Simulation summary

formula	symmetry	functional	remark	result
MnTe (manganese telluride)	P42/mnm	GGA-PBEsol	not the ground state	conventional cell volume 255.2 Å³; number of formula units Z 4
FeIrZr2	P4/mmm	r²SCAN	-	unit cell volume (4 atoms) 68.56 Å³
Fe2MoPt3	P4/mmm	r²SCAN	-	volume of the conventional unit cell (6 atoms) 85.89 Å³
SrP3	C2/m	GGA-PBEsol	-	unit-cell volume 339.5 Å³; number of formula units Z 4; volume per atom 21.22 Å³
SnPbTi2O6	I4mm	HSE	-	unit-cell volume 270.4 Å³; number of atoms in the cell 20; volume per atom 13.52 Å³
Hf3PbB5	R-3m	r²SCAN	-	conventional cell volume (hexagonal axes) 689.6 Å³; number of atoms in the cell 54
Ga6NbV	C2/m	GGA-PBEsol	-	unit cell volume 239.9 Å³; number of formula units Z 2
rock-salt SnS	Fm-3m	MACE-MPA-0 (machine-learned potential)	-	unit cell volume (8 atoms) 201.1 Å³